DFT results

rock-salt silver fluoride (space group Fm-3m) / SCAN / unit cell volume (Z = 4) 117.6 Å³
C2NNbTi2 (space group Amm2) / PET-OMat-S (machine-learned potential) / unit cell volume 129.7 Å³ / number of formula units Z 2
Co2GaMg3 (space group Fd-3m) / DFT (r2SCAN) / unit cell volume (96 atoms) 1526 Å³
Cr4Zr3Se12 (space group P-3m1) / r2SCAN+rVV10 / volume of the unit cell 434.5 Å³ / number of formula units Z 1 / volume per atom 22.87 Å³
F3LiSn (space group R3m) / r2SCAN+rVV10 / conventional cell volume (hexagonal axes, 15 atoms) 193.4 Å³
CHfSiSn (space group Pmm2) / DFT (PBE) / unit cell volume (Z = 1) 74.20 Å³ / volume per atom 18.55 Å³
BaRa (space group R-3m) / DFT (r2SCAN) / unit cell volume (hexagonal axes) 422.9 Å³ / number of formula units Z 3 / volume per atom 70.48 Å³
Al3PtTi2 (space group P63/mmc) / MACE-MPA-0 (machine-learned potential) / unit cell volume (12 atoms) 190.8 Å³
As4BeCdSi2 (space group I-4) / DFT (PBEsol) / conventional cell volume (16 atoms) 339.5 Å³ / volume per atom 21.22 Å³
Cd3CrSe4 (space group P-42m) / DFT (r2SCAN) / cell volume V 220.6 Å³ / number of atoms in the cell 8 / volume per atom 27.57 Å³
BaN2Ti (space group P3121) / DFT (r2SCAN) / unit cell volume 214.4 Å³ / number of atoms in the cell 12
SrCuPS4 (space group Cc) / DFT (r2SCAN) / volume of the unit cell 623.8 Å³ / number of formula units Z 4
BiNaSe2 (space group R-3m) / DFT (r2SCAN) / cell volume (hexagonal axes) 323.2 Å³ / number of atoms in the cell 12 / volume per atom 26.93 Å³
FeMnNi2 (space group P4/mmm) / DFT (PBEsol) / unit cell volume 42.84 Å³ / number of atoms in the cell 4
B2 HfRh / PET-OMAD-S (machine-learned potential) / cell volume (Z = 1) 33.76 Å³ / volume per atom 16.88 Å³
Ag7InO4 (space group C2/m) / DFT (PBE) / cell volume V (Z = 2) 462.5 Å³
Pb2SeTe (space group R3m) / HISS / unit cell volume (hexagonal axes) 1001 Å³ / number of formula units Z 6
lithium cuprate (Li2CuO2) (space group Immm) / DFT (r2SCAN) / volume of the conventional unit cell (10 atoms) 96.90 Å³ / volume per atom 9.690 Å³
LiMgRbTe2 (space group I-4m2) / DFT (r2SCAN) / unit cell volume (Z = 2) 323.0 Å³ / volume per atom 32.30 Å³
LaYTa2O8 (space group P2) / MACE-MPA-0+D3(BJ) (machine-learned potential) / unit cell volume (12 atoms) 157.8 Å³
LaB3O6 (space group P21) / DFT (r2SCAN) / unit cell volume 179.2 Å³ / number of atoms in the cell 20
NbRuTa6 (space group I4/mmm) / DFT (r2SCAN) / volume of the conventional unit cell (Z = 2) 276.6 Å³
Na2CdSnSe3S (space group P1) / DFT (PBEsol) / unit-cell volume 231.8 Å³ / number of formula units Z 1
Ba4Ru3TaO12 (space group R-3m) / DFT (r2SCAN) / unit cell volume (hexagonal axes, Z = 3) 827.4 Å³ / volume per atom 13.79 Å³
HgS (space group P63mc) / DFT (PBE) / cell volume V 216.7 Å³ / number of atoms in the cell 8 / volume per atom 27.09 Å³
CoCu2IrNi2 (space group C2/m) / MACE-MPA-0 (machine-learned potential) / volume of the unit cell 143.6 Å³ / number of formula units Z 2 / volume per atom 11.97 Å³
F2O5Te3 (space group P21) / r2SCAN+rVV10 / cell volume V 309.2 Å³ / number of formula units Z 2
LiBiTi2O6 (space group P1) / DFT (r2SCAN) / unit-cell volume (20 atoms) 254.4 Å³
LiH2PO4·H2O (space group P1) / r2SCAN+rVV10 / cell volume V 192.9 Å³ / number of formula units Z 2
PbSi4 (space group Imm2) / DFT (PBEsol) / unit-cell volume 463.6 Å³ / number of atoms in the cell 20
Nb3O8W (space group Pm-3m) / DFT-LDA / conventional cell volume (Z = 1) 118.2 Å³
CaO6Rh2 (space group P-31m) / hybrid DFT (HSE06) (remark: doubtful) / unit cell volume (9 atoms) 113.4 Å³ / volume per atom 12.61 Å³